Calculations on the (110) surface of B2 RuGa [Pm-3m] with r2SCAN yield a surface energy of 1.89 J/m^2.
With r2SCAN, we obtain for the (100) facet of LiBa3Zr5Ta3O21 [Cmc21, no. 36] (remark: may be polar) a surface energy of 1.39 J/m^2.